Calculated properties

Ni2RhPdGe2 (nickel rhodium palladium germanide) (P4mm, tetragonal) / r²SCAN / conventional cell volume: 78.96 Å³ / number of formula units Z: 1
KZrTe2 (potassium zirconium telluride) (R3m, rhombohedral) / PBEsol (remark: doubtful: it relaxed to a cell whose proportions differ from the given one's by over 8%) / conventional cell volume (hexagonal axes): 361.9 Å³ / number of atoms in the cell: 12
CeLaTa2Te2 (cerium lanthanum tantalum telluride) (P4mm, tetragonal) / SevenNet-l3i5 (machine-learned potential) / conventional cell volume (6 atoms): 177.7 Å³
Mg4Cd2S5Se (R3m, rhombohedral) / vdW-DF3-opt1 / conventional cell volume (hexagonal axes): 860.5 Å³ / number of atoms in the cell: 36 / volume per atom: 23.90 Å³
Zn4SiN4 (P31m, trigonal) / r²SCAN / conventional cell volume (27 atoms): 310.8 Å³
Ga2SbAs (Cm, monoclinic) / r²SCAN / conventional cell volume: 206.4 Å³ / number of formula units Z: 2
La2FeZnO6 (lanthanum iron zinc oxide) (R-3, rhombohedral) / HSE06 / conventional cell volume (hexagonal axes, 30 atoms): 348.2 Å³
LaZr2RuSb (lanthanum zirconium ruthenium antimonide) (P4/nmm, tetragonal) / r²SCAN / conventional cell volume (Z = 2): 243.3 Å³
wadsleyite (Mg2SiO4) / HSE06 / conventional cell volume: 538.2 Å³ / number of formula units Z: 8
ReNi2 (Cmcm) / HSE06 / conventional cell volume: 139.9 Å³ / number of atoms in the cell: 12 / volume per atom: 11.66 Å³
K2Li2ZrSe4 (potassium lithium zirconium selenide) (C2/m, monoclinic) / PBEsol / conventional cell volume (18 atoms): 426.7 Å³
Lu6CdSnO12 (R3) / HSE06 / conventional cell volume (hexagonal axes): 806.4 Å³ / number of formula units Z: 3
Al2NiFeIr2Zr2 (P-4m2, tetragonal) / GAM (remark: doubtful) / conventional cell volume (8 atoms): 123.4 Å³ / volume per atom: 15.42 Å³
PtCoNiSi6 (platinum cobalt nickel silicide) (Imm2, orthorhombic) / LDA / conventional cell volume: 243.6 Å³ / number of formula units Z: 2 / volume per atom: 13.53 Å³
willemite-II Si3N4 / vdW-DF / conventional cell volume (Z = 4): 279.7 Å³
SrLa2HfO6 (strontium lanthanum hafnium oxide) (R-3, rhombohedral) / LAK / conventional cell volume (hexagonal axes): 484.4 Å³ / number of formula units Z: 3 / volume per atom: 16.15 Å³
Ba4LaNb3O12 (barium lanthanum niobium oxide) (Fmm2, orthorhombic) / r²SCAN / conventional cell volume (Z = 4): 1216 Å³ / volume per atom: 15.20 Å³
TiAg4SiS6 (P3, trigonal) / r²SCAN / conventional cell volume (12 atoms): 230.4 Å³
CdZnSn2O6 (P-1) / r²SCAN / conventional cell volume: 251.6 Å³ / number of formula units Z: 2 / volume per atom: 12.58 Å³
intermetallic Co6PdPt3Ni6 (Fmm2, orthorhombic) / PET-OMat-S (machine-learned potential) / conventional cell volume (64 atoms): 776.9 Å³
LiAsF6 (R-3) / SevenNet-l3i5 (machine-learned potential) / conventional cell volume (hexagonal axes, 24 atoms): 311.2 Å³
K2Hg6S7 (potassium mercury sulfide) (P-421m, tetragonal) / r²SCAN / conventional cell volume (Z = 2): 797.4 Å³ / volume per atom: 26.58 Å³
Ti2Ga (P63/mmc) / AM05 / conventional cell volume: 93.36 Å³ / number of atoms in the cell: 6 / volume per atom: 15.56 Å³
SbSBr (Pnma, orthorhombic) / r2SCANh / conventional cell volume (Z = 4): 339.1 Å³
Zr2Fe (I4/mcm) / PET-OMat-S (machine-learned potential) / conventional cell volume (Z = 4): 224.8 Å³
La3AgSiS7 (P63) / r²SCAN / conventional cell volume: 553.8 Å³ / number of atoms in the cell: 24
Cs2RbTl3I6 (cesium rubidium thallium iodide) (C2/m, monoclinic) / HSE06 / conventional cell volume: 1217 Å³ / number of formula units Z: 2
La3Sr2BaN3O3 (Cm, monoclinic) / PBEsol (remark: doubtful: it relaxed to a cell whose proportions differ from the given one's by over 8%) / conventional cell volume (Z = 2): 438.1 Å³
rock-salt InN (Fm-3m, cubic) / vdW-DF-C09 / conventional cell volume (8 atoms): 102.9 Å³ / volume per atom: 12.86 Å³
Mg3Na4Sb2O10 (C2/m, monoclinic) / r²SCAN / conventional cell volume: 441.2 Å³ / number of atoms in the cell: 38
SrZrO3 (strontium zirconium oxide) (Cmcm, orthorhombic) / SevenNet-l3i5 (machine-learned potential) / conventional cell volume: 575.4 Å³ / number of formula units Z: 8
B2 CsBr / PET-OMAD-S (machine-learned potential) / conventional cell volume: 76.12 Å³ / number of atoms in the cell: 2 / volume per atom: 38.06 Å³